According to r2SCAN meta-GGA, LaPd2As2 (P4/mmm) has a cell volume (5 atoms) of 99.30 Å³ and a volume per atom of 19.86 Å³.
At the HSE06+D3 level, Cl$_{4}$Si (#217) shows a unit-cell volume of 367.0 Å³, a number of atoms in the cell of 10 and a volume per atom of 36.70 Å³.
At the r2SCAN meta-GGA level, B$_{6}$Cu$_{9}$O$_{22}$Ti$_{2}$ (#2) shows a unit cell volume (78 atoms) of 859.6 Å³.
At the HISS level, Ba3Ag2Bi4 (C2/m) shows a cell volume V of 643.9 Å³ and a number of formula units Z of 2.
According to DFT (PBEsol), Cd3SSeTe (Imm2) has a volume of the conventional unit cell of 346.8 Å³, a number of atoms in the cell of 12 and a volume per atom of 28.90 Å³.
According to HSE06 hybrid DFT, fergusonite NbO$_{4}$Y (#15) has a conventional cell volume of 293.5 Å³ and a number of atoms in the cell of 24.
According to r²SCAN+rVV10, the potassium sodium zinc phosphide KNaZn$_{2}$P$_{2}$ (#51) has a unit cell volume of 263.0 Å³, a number of formula units Z of 2 and a volume per atom of 21.92 Å³.
At the DFT (PBEsol) level, the lanthanum cobalt boride LaCo$_{2}$B$_{2}$ (#139) shows a cell volume V of 128.2 Å³ and a number of formula units Z of 2.
At the DFT (PBE) level, simple cubic Sb shows a unit cell volume of 30.26 Å³ and a number of atoms in the cell of 1.
According to PW91+U, HgSeTeZn (#156) has a unit cell volume of 119.3 Å³, a number of formula units Z of 1 and a volume per atom of 29.83 Å³.
According to HSE06 hybrid DFT, the strontium calcium gallium arsenide Sr$_{3}$Ca$_{3}$Ga$_{4}$As$_{8}$ (#5) has a unit-cell volume of 929.4 Å³ and a number of formula units Z of 2.
According to DFT (PBEsol), intermetallic LuCuSn (#186) has a conventional cell volume of 119.1 Å³, a number of atoms in the cell of 6 and a volume per atom of 19.84 Å³.